Simulation summary

Compound; Space group; Case; lab value; Functional; γ [mJ/(mol K²)]
(11-20) Pt2PdNi3 surface; P3m1; 4.0 Å film; -; PBEsol+DMFT; 54.132
Cr2Co5Ir; I4/mmm; -; -; PBEsol+DMFT; 62.024
NiSi2; I4/mcm; on the lattice of NiAl2; -; PBEsol+DMFT; 3.249
VO; -; film with its surfaces parallel to the (11-20) planes, about 9 Å thick, with Se for the outermost O; -; PBEsol+DMFT; 5.866
Ru; -; -; Sommerfeld coefficient = 3.1 mJ/(mol K²); PBEsol+DMFT; 2.169
CaMn2P2; I4/mmm; +1% biaxial strain in the (001) plane; -; PBEsol+DMFT; 43.615
Hf2TiN2; R-3m; -; -; PBEsol+DMFT; 4.020
RuNi2Ga3; P4/mmm; -; -; PBEsol+DMFT; 5.628
Ti5C2N3; Immm; -3% biaxial strain in the (001) plane; -; PBEsol+DMFT; 8.97
Hf2NbN; Cmmm; -; -; PBEsol+DMFT; 5.036
NiPdSe2; Pnnm; -; -; PBEsol+DMFT; 5.524
Ni4Cu3; I4/mmm; (100) surface, 3.7 Å film; -; PBEsol+DMFT; 226.45
SrRu2S4O2; C2; +1% biaxial strain in the (001) plane; -; PBEsol+DMFT; 7.362
VCu2; Cmcm; -; -; PBEsol+DMFT; 12.234
NbW3S7Te; P3m1; -; -; PBEsol+DMFT; 7.37
W2Mo2Co; Cm; (010) surface, 4.7 Å film; -; PBEsol+DMFT; 28.100
Mo; Im-3m; -; Sommerfeld coefficient = 1.75 mJ/(mol K²) (enriched isotope Mo-96, ac calorimetry); PBEsol+DMFT; 1.503
Zr5Ir4Co; P4/mmm; -; -; PBEsol+DMFT; 26.90
TaNi; P4/nmm; +0.75% biaxial strain in the (001) plane; -; PBEsol+DMFT; 2.864
W3Ir2Ni; P4/mmm; -; -; PBEsol+DMFT; 10.980
Co4Zn; I4/m; (110) surface, 11.8 Å film; -; PBEsol+DMFT; 118.55
V3N; P-6m2; on the lattice of Mn3N; -; PBEsol+DMFT; 13.848
TiAs; P63/mmc; -; -; PBEsol+DMFT; 2.532
Ag5NiSn2; R3m; on the lattice of Cu5NiSn2; -; PBEsol+DMFT; 4.808